Computed values

Compound  Symmetry  System  lab value  Theory  Remark  Result
B₃Be₄CsO₉  Pnma, no. 62  calculated at 600 K  -  r2SCAN  -  lattice thermal conductivity 2.5 W/(m K); isotopically pure lattice thermal conductivity 2.6 W/(m K); lattice thermal conductivity in 100 nm grains 2.3 W/(m K); lattice thermal diffusivity 0.81 mm²/s; isochoric heat capacity 3.14 MJ/(m³ K); heat capacity weighted anharmonic linewidth percent of frequency 2.3
Si₂Zr  Cmcm, no. 63  calculated at 600 K  -  r2SCAN  metallic, and in good metals electrons carry most of the heat; by r2SCAN, their part is 43 W/(m K) at 300 K; the lattice part leaves out scattering by electrons, so may be too high  lattice thermal conductivity 11 W/(m K); isotopically pure lattice thermal conductivity 11 W/(m K); lattice thermal conductivity in 100 nm grains 7.7 W/(m K); lattice thermal diffusivity 4.5 mm²/s; isochoric heat capacity 2.39 MJ/(m³ K); heat capacity weighted anharmonic linewidth percent of frequency 1.4
Ca₃Mn₂O₁₂Si₃  I4₁/a, no. 88  calculated at 600 K  -  r2SCAN+U  -  lattice thermal conductivity 2.1 W/(m K); isotopically pure lattice thermal conductivity 2.1 W/(m K); lattice thermal conductivity in 100 nm grains 2.0 W/(m K); lattice thermal diffusivity 0.64 mm²/s; isochoric heat capacity 3.37 MJ/(m³ K); heat capacity weighted anharmonic linewidth percent of frequency 4.0
β-MoSi₂  -  calculated at 300 K  MoSi2 (C11b, I4/mmm): thermal conductivity 58.9 W/(m K); MoSi2 (I4/mmm): thermal conductivity 50.2 W/(m K) (298 K)  r2SCAN  -  lattice thermal conductivity (a) 16 W/(m K); lattice thermal conductivity (b) 16 W/(m K); lattice thermal conductivity (c) 25 W/(m K)
Zn2MnPd2O8  C2/m  at 600 K  -  r2SCAN  -  lattice thermal conductivity (a) 3.4 W/(m K); lattice thermal conductivity (b) 6.9 W/(m K); lattice thermal conductivity (c) 6.5 W/(m K)
CuGaO₄Rh  P4₁22, no. 91  calculated at 600 K  -  r2SCAN  -  lattice thermal conductivity 2.6 W/(m K); isotopically pure lattice thermal conductivity 2.6 W/(m K); lattice thermal conductivity in 100 nm grains 2.0 W/(m K); lattice thermal diffusivity 0.72 mm²/s; isochoric heat capacity 3.65 MJ/(m³ K); heat capacity weighted anharmonic linewidth percent of frequency 5.8
Mg₂S₈TiY₃  R3̄m, no. 166  calculated at 600 K  -  r2SCAN  -  lattice thermal conductivity 3.4 W/(m K); isotopically pure lattice thermal conductivity 3.4 W/(m K); lattice thermal conductivity in 100 nm grains 2.2 W/(m K); lattice thermal diffusivity 2.0 mm²/s; isochoric heat capacity 1.72 MJ/(m³ K); heat capacity weighted anharmonic linewidth percent of frequency 3.1
CuSScSe  C2/m, no. 12  calculated at 300 K  -  r2SCAN  -  lattice thermal conductivity (a) 2.9 W/(m K); lattice thermal conductivity (b) 4.4 W/(m K); lattice thermal conductivity (c) 2.6 W/(m K)
CaCuGeO₄·H₂O  P2₁/c, no. 14  calculated at 300 K  -  r2SCAN  -  lattice thermal conductivity 5.1 W/(m K); isotopically pure lattice thermal conductivity 5.2 W/(m K); lattice thermal conductivity in 100 nm grains 3.6 W/(m K); lattice thermal diffusivity 2.1 mm²/s; isochoric heat capacity 2.42 MJ/(m³ K); heat capacity weighted anharmonic linewidth percent of frequency 2.0
monoclinic O₇P₂Si  P2₁/c, no. 14  calculated at 300 K  -  r2SCAN  -  lattice thermal conductivity 7.6 W/(m K); isotopically pure lattice thermal conductivity 7.6 W/(m K); lattice thermal conductivity in 100 nm grains 5.6 W/(m K); lattice thermal diffusivity 3.5 mm²/s; isochoric heat capacity 2.15 MJ/(m³ K); heat capacity weighted anharmonic linewidth percent of frequency 1.2
FeB-type TiSi  Pnma  at 600 K  -  r2SCAN  metallic, and in good metals electrons carry most of the heat; by r2SCAN, their part is 35 W/(m K) at 300 K; the lattice part leaves out scattering by electrons, so may be too high  lattice thermal conductivity (a) 13 W/(m K); lattice thermal conductivity (b) 15 W/(m K); lattice thermal conductivity (c) 13 W/(m K)
La₄N₂S₃  C2/m, no. 12  calculated at 600 K  -  r2SCAN+rVV10  -  lattice thermal conductivity 3.1 W/(m K); isotopically pure lattice thermal conductivity 3.1 W/(m K); lattice thermal conductivity in 100 nm grains 2.3 W/(m K); lattice thermal diffusivity 1.9 mm²/s; isochoric heat capacity 1.62 MJ/(m³ K); heat capacity weighted anharmonic linewidth percent of frequency 3.4
KHC₃O₂  P2₁/c, no. 14  calculated at 300 K  -  r2SCAN  -  lattice thermal conductivity 1.1 W/(m K); isotopically pure lattice thermal conductivity 1.1 W/(m K); lattice thermal conductivity in 100 nm grains 1.0 W/(m K); lattice thermal diffusivity 0.65 mm²/s; isochoric heat capacity 1.75 MJ/(m³ K)
Cu₂MgS₂Se₂Si  C2, no. 5  calculated at 600 K  -  r2SCAN  -  lattice thermal conductivity (a) 2.1 W/(m K); lattice thermal conductivity (b) 2.1 W/(m K); lattice thermal conductivity (c) 2.2 W/(m K)
α-Cu₃O₈V₂  P1̄, no. 2  calculated at 300 K  -  r2SCAN  -  lattice thermal conductivity (a) 4.7 W/(m K); lattice thermal conductivity (b) 2.7 W/(m K); lattice thermal conductivity (c) 4.1 W/(m K)
TaMnCoGa  F-43m  at 300 K  -  r2SCAN  -  lattice thermal conductivity 20 W/(m K); isotopically pure lattice thermal conductivity 21 W/(m K); lattice thermal conductivity in 100 nm grains 12 W/(m K); lattice thermal diffusivity 6.8 mm²/s; isochoric heat capacity 2.96 MJ/(m³ K); heat capacity weighted anharmonic linewidth percent of frequency 0.36
CaCl₂H₂Yb  P4mm, no. 99  calculated at 600 K  -  r2SCAN  -  lattice thermal conductivity (a) 1.8 W/(m K); lattice thermal conductivity (b) 1.8 W/(m K); lattice thermal conductivity (c) 0.57 W/(m K)
LiO₆OsSm₂  P2₁/c, no. 14  calculated at 600 K  -  r2SCAN  -  lattice thermal conductivity 2.0 W/(m K); isotopically pure lattice thermal conductivity 2.0 W/(m K); lattice thermal conductivity in 100 nm grains 1.7 W/(m K); lattice thermal diffusivity 0.61 mm²/s; isochoric heat capacity 3.27 MJ/(m³ K); heat capacity weighted anharmonic linewidth percent of frequency 7.6
AsCu₃S₂Se₂  C2, no. 5  calculated at 300 K  -  r2SCAN  -  lattice thermal conductivity 3.6 W/(m K); isotopically pure lattice thermal conductivity 3.6 W/(m K); lattice thermal conductivity in 100 nm grains 1.9 W/(m K); lattice thermal diffusivity 1.8 mm²/s; isochoric heat capacity 1.97 MJ/(m³ K); heat capacity weighted anharmonic linewidth percent of frequency 3.3
Br₃FeK  Pnma, no. 62  calculated at 300 K  -  r2SCAN+U+rVV10  -  lattice thermal conductivity (a) 0.70 W/(m K); lattice thermal conductivity (b) 1.5 W/(m K); lattice thermal conductivity (c) 0.63 W/(m K)
Ge₂MgO₆Sr  C2/c, no. 15  calculated at 600 K  -  r2SCAN  -  lattice thermal conductivity (a) 2.9 W/(m K); lattice thermal conductivity (b) 2.5 W/(m K); lattice thermal conductivity (c) 3.1 W/(m K)
delafossite CoO₂Pd  -  calculated at 600 K  -  r2SCAN+U  metallic, and in good metals electrons carry most of the heat; by r2SCAN, their part is 140 W/(m K) at 300 K; the lattice part leaves out scattering by electrons, so may be too high  lattice thermal conductivity 50 W/(m K); isotopically pure lattice thermal conductivity 52 W/(m K); lattice thermal conductivity in 100 nm grains 28 W/(m K); lattice thermal diffusivity 14 mm²/s; isochoric heat capacity 3.64 MJ/(m³ K); heat capacity weighted anharmonic linewidth percent of frequency 0.58
GeMoO₆Ti  P3̄1c, no. 163  calculated at 600 K  -  r2SCAN+U  -  lattice thermal conductivity 4.6 W/(m K); isotopically pure lattice thermal conductivity 4.6 W/(m K); lattice thermal conductivity in 100 nm grains 3.9 W/(m K); lattice thermal diffusivity 1.3 mm²/s; isochoric heat capacity 3.67 MJ/(m³ K); heat capacity weighted anharmonic linewidth percent of frequency 4.9
YCoF5  C2/c  at 300 K  -  r2SCAN+U  -  lattice thermal conductivity (a) 3.7 W/(m K); lattice thermal conductivity (b) 2.1 W/(m K); lattice thermal conductivity (c) 2.7 W/(m K)